At the r²SCAN+rVV10 with HSE06 band edges level, the F$_{\mathrm{O}}$ defect in Sn$_2$(SO$_4$)$_3$ (No. 2) (2i, frac. coords. 0.32 0.39 0.86, growth conditions minimizing the defect's E$_{form}$) shows a formation energy at the VBM for charge state +1 of -1.01 eV, a formation energy at the VBM for charge state 0 of 2.13 eV and a formation energy at the VBM for charge state -1 of 3.46 eV.